Ni5Al4Se12 (P2/m, #10)
functional: r²SCAN+rVV10
remark: the magnetic order is undecided
total magnetization per formula unit: 4.00 μ_B

FeCo11 (P-62m)
functional: r²SCAN
total magnetic moment: 21.94 μB/formula unit

B2 MgPd
functional: r²SCAN
total spin moment: 0.00 μB/formula unit

Na2S2O7 (P1)
functional: GGA-PBEsol
magnetic moment per formula unit: 0.00 μB

ReCo3Ni2 (P-62m)
functional: r²SCAN
magnetic moment: 6.05 μB per formula unit

RbFePdF6 (I-4, #82)
functional: r²SCAN+U
net moment: 0.00 μB/formula unit

SrPbLu2O6 (P21, #4)
functional: r²SCAN
total spin moment: 0.00 μB/formula unit

Ba2YCu4O8 (Cmmm)
functional: r²SCAN+D4
remark: in its own antiferromagnetic order
net moment: 0.00 μB/formula unit